DFT results

We ran r²SCAN on Co8Se3S13 in Pm and found that its magnetic moment is 8.00 μB/formula unit. We ran r2SCAN+rVV10 on tetragonal GaS in P4$_2$/m and found that its magnetic moment is 0.00 μB/formula unit. When tetragonal CuYOSe in P4/nmm is calculated with r2SCAN+rVV10, the magnetic moment is 0.00 μB/formula unit. When rhombohedral SnCaTe$_2$ in R-3m is calculated with r²SCAN, the magnetic moment is 0.00 μB/formula unit. When orthorhombic CoIrMnV in Pmmm is calculated with N12, the magnetic moment is 1.20 μB/formula unit. When triclinic WTl$_3$Br$_2$Cl$_6$ in P-1 is calculated with r2SCAN+U+rVV10, the magnetic moment is 1.00 μB/formula unit. When orthorhombic Ni$_7$Ru$_2$Fe$_2$Mn in Pmmm is calculated with LDA (remark: another spin order may be lower), the magnetic moment is 10.71 μB/formula unit. We ran r2SCAN+rVV10 on A15 OsMo$_3$ in Pm-3n and found that its magnetic moment is 0.00 μB/formula unit.